Computed values

When double perovskite Ba2EuSbO6 is calculated with DFT (r2SCAN), the cell volume V is 617.2 Å³ and the number of atoms in the cell is 40.

We ran DFT (r2SCAN) on Ba4CaB3N6 (space group Im-3m, #229) and found that its cell volume V is 492.8 Å³ and its number of formula units Z is 2.

When InB3N4 (space group Amm2, #38) is calculated with optB88-vdW, the unit cell volume (16 atoms) is 159.2 Å³ and the volume per atom is 9.949 Å³.

When MoSiGe (space group I4mm) is calculated with DFT (r2SCAN), the unit cell volume (6 atoms) is 85.15 Å³.